1. GaIn₂Ag in No. 123: r²SCAN electrons per atom (filled shells, Ag 4d) 9.8, band centre from the Fermi level (filled shells, Ag 4d) -5.26 eV, electrons per atom (filled shells, In 5s) 1.2, band centre from the Fermi level (filled shells, In 5s) -5.16 eV, electrons per atom (filled shells, In 5p) 2.0, band centre from the Fermi level (filled shells, In 5p) -3.76 eV
2. Mn₆ZrGe₅Sb in No. 187: r²SCAN electrons per atom (filled shells, Zr 4d) 3.2, band centre from the Fermi level (filled shells, Zr 4d) -2.59 eV, electrons per atom (filled shells, Mn 3d) 5.9, band centre from the Fermi level (filled shells, Mn 3d) -2.35 eV, electrons per atom (filled shells, Ge 4s) 1.5, band centre from the Fermi level (filled shells, Ge 4s) -9.18 eV
3. C10H22N4O8 in P1: r2SCAN+rVV10 electrons per atom (filled shells, C 2p) 2.5, band centre from the valence band top (filled shells, C 2p) -4.94 eV, electrons per atom (filled shells, H 1s) 0.6, band centre from the valence band top (filled shells, H 1s) -5.90 eV, electrons per atom (filled shells, O 2p) 4.8, band centre from the valence band top (filled shells, O 2p) -2.99 eV
4. GaZn₂Pt₅ in No. 55: r²SCAN electrons per atom (filled shells, Pt 5d) 9.1, band centre from the Fermi level (filled shells, Pt 5d) -3.19 eV, electrons per atom (filled shells, Zn 3d) 10, band centre from the Fermi level (filled shells, Zn 3d) -7.16 eV, electrons per atom (filled shells, Ga 4s) 1.2, band centre from the Fermi level (filled shells, Ga 4s) -7.70 eV
5. SnNi₈Mg₃ in No. 160: r²SCAN electrons per atom (filled shells, Ni 3d) 8.9, band centre from the Fermi level (filled shells, Ni 3d) -1.88 eV, electrons per atom (filled shells, Sn 5s) 1.6, band centre from the Fermi level (filled shells, Sn 5s) -8.27 eV, electrons per atom (filled shells, Sn 5p) 3.2, band centre from the Fermi level (filled shells, Sn 5p) -4.48 eV
6. TlLaSe₂O₆ in No. 15: r²SCAN electrons per atom (filled shells, La 4f) 0.2, band centre from the valence band top (filled shells, La 4f) -2.07 eV, electrons per atom (filled shells, Se 4p) 2.1, band centre from the valence band top (filled shells, Se 4p) -4.74 eV, electrons per atom (filled shells, O 2p) 4.8, band centre from the valence band top (filled shells, O 2p) -2.46 eV
7. Fe₄VZr₅ in No. 123: r²SCAN electrons per atom (filled shells, Zr 4d) 3.2, band centre from the Fermi level (filled shells, Zr 4d) -2.01 eV, electrons per atom (filled shells, V 3d) 3.8, band centre from the Fermi level (filled shells, V 3d) -1.53 eV, electrons per atom (filled shells, Fe 3d) 6.9, band centre from the Fermi level (filled shells, Fe 3d) -1.57 eV
8. Ba2InBiO in P21/m: r2SCAN+rVV10 electrons per atom (filled shells, Ba 5p) 5.9, band centre from the valence band top (filled shells, Ba 5p) -13.74 eV, electrons per atom (filled shells, In 5s) 1.4, band centre from the valence band top (filled shells, In 5s) -4.86 eV, electrons per atom (filled shells, In 5p) 1.7, band centre from the valence band top (filled shells, In 5p) -2.27 eV
9. Al₂Ni₅ in No. 66: r²SCAN electrons per atom (filled shells, Ni 3d) 8.9, band centre from the Fermi level (filled shells, Ni 3d) -1.94 eV, electrons per atom (filled shells, Al 3p) 2.4, band centre from the Fermi level (filled shells, Al 3p) -3.99 eV
10. AlGaZnSc in No. 47: r²SCAN electrons per atom (filled shells, Ga 4p) 2.6, band centre from the Fermi level (filled shells, Ga 4p) -3.19 eV, electrons per atom (filled shells, Al 3p) 2.4, band centre from the Fermi level (filled shells, Al 3p) -3.44 eV
11. Cu₇Y₂ in No. 166: r²SCAN electrons per atom (filled shells, Y 4d) 2.3, band centre from the Fermi level (filled shells, Y 4d) -2.55 eV, electrons per atom (filled shells, Cu 3d) 9.7, band centre from the Fermi level (filled shells, Cu 3d) -3.23 eV
12. ZnEuCsTe₃ in No. 63: r2SCAN+rVV10 electrons per atom (filled shells, Cs 5p) 6.0, band centre from the Fermi level (filled shells, Cs 5p) -8.25 eV, electrons per atom (filled shells, Eu 5d) 1.8, electrons per atom (filled shells, Eu 4f) 6.6, band centre from the Fermi level (filled shells, Eu 4f) -0.61 eV, electrons per atom (filled shells, Zn 3d) 10
13. Nb₅Ta₃ in No. 123: r²SCAN electrons per atom (filled shells, Ta 5d) 3.9, band centre from the Fermi level (filled shells, Ta 5d) -1.65 eV, electrons per atom (filled shells, Nb 4d) 4.3, band centre from the Fermi level (filled shells, Nb 4d) -1.67 eV
14. NpTe2Br2 in C2/m: r2SCAN+rVV10 electrons per atom (filled shells, Np 6d) 2.1, electrons per atom (filled shells, Np 5f) 4.1, band centre from the valence band top (filled shells, Np 5f) -0.70 eV, electrons per atom (filled shells, Te 5s) 1.8, band centre from the valence band top (filled shells, Te 5s) -10.73 eV, electrons per atom (filled shells, Te 5p) 4.1
15. CrLi₃H₂O₂ in No. 65: r²SCAN electrons per atom (filled shells, Cr 3d) 4.4, band centre from the valence band top (filled shells, Cr 3d) -2.28 eV, electrons per atom (filled shells, O 2p) 5.2, band centre from the valence band top (filled shells, O 2p) -3.68 eV, electrons per atom (filled shells, H 1s) 1.4, band centre from the valence band top (filled shells, H 1s) -3.87 eV
16. ZrNi9In2 in R-3m: r²SCAN electrons per atom (filled shells, Zr 4d) 3.1, band centre from the Fermi level (filled shells, Zr 4d) -2.82 eV, electrons per atom (filled shells, Ni 3d) 8.8, band centre from the Fermi level (filled shells, Ni 3d) -2.04 eV, electrons per atom (filled shells, In 5s) 1.2, band centre from the Fermi level (filled shells, In 5s) -6.66 eV
17. GeSbCl in No. 10: r2SCAN+rVV10 electrons per atom (filled shells, Ge 4s) 1.4, band centre from the valence band top (filled shells, Ge 4s) -8.63 eV, electrons per atom (filled shells, Ge 4p) 2.4, electrons per atom (filled shells, Sb 5s) 1.8, band centre from the valence band top (filled shells, Sb 5s) -8.23 eV, electrons per atom (filled shells, Sb 5p) 3.0
18. C15H9BrClN2O3Re in P-1: r2SCAN+rVV10 electrons per atom (filled shells, Cl 3p) 5.1, band centre from the valence band top (filled shells, Cl 3p) -3.38 eV
19. ZrSc₄N₅ in No. 71: r²SCAN electrons per atom (filled shells, Sc 3d) 1.5, band centre from the Fermi level (filled shells, Sc 3d) -3.87 eV, electrons per atom (filled shells, Zr 4d) 2.2, band centre from the Fermi level (filled shells, Zr 4d) -4.46 eV, electrons per atom (filled shells, N 2p) 4.2, band centre from the Fermi level (filled shells, N 2p) -4.07 eV
20. Al₁₂PdSc₄ in No. 229: r²SCAN electrons per atom (filled shells, Sc 3d) 2.1, band centre from the Fermi level (filled shells, Sc 3d) -2.06 eV, electrons per atom (filled shells, Pd 4d) 9.3, band centre from the Fermi level (filled shells, Pd 4d) -4.84 eV, electrons per atom (filled shells, Al 3p) 2.2, band centre from the Fermi level (filled shells, Al 3p) -3.66 eV
21. YTaN2 in R-3m: r²SCAN electrons per atom (filled shells, Y 4d) 1.7, band centre from the Fermi level (filled shells, Y 4d) -4.29 eV, electrons per atom (filled shells, Ta 5d) 3.1, band centre from the Fermi level (filled shells, Ta 5d) -4.39 eV, electrons per atom (filled shells, N 2p) 4.1, band centre from the Fermi level (filled shells, N 2p) -5.41 eV
22. RbK3O2 in P-4m2: r²SCAN electrons per atom (filled shells, Rb 4p) 6.0, band centre from the valence band top (filled shells, Rb 4p) -10.82 eV, electrons per atom (filled shells, K 3p) 6.0, band centre from the valence band top (filled shells, K 3p) -13.66 eV, electrons per atom (filled shells, O 2p) 5.4, band centre from the valence band top (filled shells, O 2p) -0.38 eV
23. Cs2LaLuS4 in P-3m1: r2SCAN+rVV10 electrons per atom (filled shells, Lu 4f) 14, band centre from the valence band top (filled shells, Lu 4f) -3.66 eV, electrons per atom (filled shells, S 3p) 4.9, band centre from the valence band top (filled shells, S 3p) -1.23 eV
24. PbK₃Rb₃I₈ in No. 166: r2SCAN+rVV10 electrons per atom (filled shells, Rb 4p) 6.0, band centre from the valence band top (filled shells, Rb 4p) -9.77 eV, electrons per atom (filled shells, K 3p) 6.0, band centre from the valence band top (filled shells, K 3p) -12.60 eV, electrons per atom (filled shells, Pb 6s) 2.0, band centre from the valence band top (filled shells, Pb 6s) -6.50 eV